Within r2SCAN+rVV10, amorphous In<sub>0.56</sub>Sn<sub>0.36</sub>Ge<sub>0.08</sub>O<sub>x</sub> (remark: a learned potential made the glass) is found to have a density of 6.659 g/cm^3, a Young's modulus of elasticity of 113.158 GPa, a cation coordination number (mean) of 5.679, a mean bond length ⟨d⟩ of 2.104 angstrom and a formation energy of -1.780 eV atom⁻¹. Within DFT (r2SCAN), Sc9HfZr2 (P4/mmm) is found to have a nearest-neighbour Sc–Sc distance of 3.23 angstrom, a closest Sc–Zr contact distance of 3.23 angstrom and a closest Sc–Hf contact distance of 3.25 angstrom.